r²SCAN predicts that monoclinic Sr2LiSiO4F (#11) has a frequency of the highest phonon mode of 1054 1/cm, a maximum ω_LO(Γ) of 1054 1/cm, an average phonon frequency ⟨ω⟩ of 362 1/cm, a first-moment Debye temperature of 695 K, a maximum phonon gap of 292 1/cm and a phonon zero-point energy E_ZP of 67.3 meV per atom.
r2SCAN+U gives α-iron(III) fluoride a frequency of the highest phonon mode of 661 1/cm, a maximum ω_LO(Γ) of 661 1/cm, an average phonon frequency ⟨ω⟩ of 294 1/cm, a first-moment Debye temperature of 564 K, a maximum phonon gap of 63 1/cm and a phonon zero-point energy E_ZP of 54.7 meV per atom.
r2SCAN+U predicts that LaFe3(BO3)4 (R32) has a frequency of the highest phonon mode of 1406 1/cm, a maximum ω_LO(Γ) of 1400 1/cm, an average phonon frequency ⟨ω⟩ of 519 1/cm, a first-moment Debye temperature of 995 K, a maximum phonon gap of 182 1/cm and a phonon zero-point energy E_ZP of 96.4 meV per atom.
r2SCAN+rVV10 predicts that tetragonal Al2TeSe4 (#87) has a frequency of the highest phonon mode of 449 1/cm, an average phonon frequency ⟨ω⟩ of 183 1/cm, a first-moment Debye temperature of 351 K, a maximum phonon gap of 78 1/cm, a phonon zero-point energy E_ZP of 34.0 meV per atom and a specific heat c_v at 298 K of 0.323 J/g·K.